Simulation summary

Compound	Space group	Functional	Average DOS within approximately ±0.2 eV of the Fermi level [states/eV per atom]	⟨v_F⟩ [10⁵ m/s]
TaAl	P63/mmc	HSE06	0.294	8.264